Calculated properties

| compound | space group | case | method | remark | result |
|---|---|---|---|---|---|
| amorphous Sb36Ge14Te50 | - | - | r²SCAN+rVV10 | a learned potential made the glass; this method failed its lab check; its conductivities tend to be low | Allen-Feldman thermal conductivity (100 K) 0.144 W/(m K); Allen-Feldman thermal conductivity (150 K) 0.150 W/(m K); Allen-Feldman thermal conductivity (200 K) 0.152 W/(m K); Allen-Feldman thermal conductivity (250 K) 0.154 W/(m K); Allen-Feldman thermal conductivity (400 K) 0.155 W/(m K); Allen-Feldman thermal conductivity (500 K) 0.155 W/(m K) |
| MoCrP | Pnma | - | r2SCAN | - | volume 13.0 Å³ per atom |
| HgReCl6 | P-31c | - | r²SCAN+rVV10 | - | shear modulus 5 GPa; Young's modulus 14 GPa |
| Y2ScZrP4 | P2/m | - | r2SCAN | - | bulk modulus 106 GPa |
| AuInS2 | R-3m | - | r2SCAN | - | vibrational free energy (50 K) 33 meV/atom; vibrational free energy (100 K) 27 meV/atom; vibrational free energy (200 K) 5 meV/atom; vibrational free energy (298 K) -27 meV/atom; vibrational free energy (600 K) -169 meV/atom; vibrational free energy (1000 K) -416 meV/atom |
| Ti3Pt2Ga2 | C2/m | - | r2SCAN | - | largest spin moment within a sphere 0.82 μB |
| Zr4IrZn3 | Pmmm | - | r2SCAN | - | states at the Fermi level 0.54 per eV per atom |
| Na2Ba2UO2S4 | P-1 | +3.6% uniaxial strain along [001] | PBEsol | doubtful | mean electron mass 6.32 electron masses |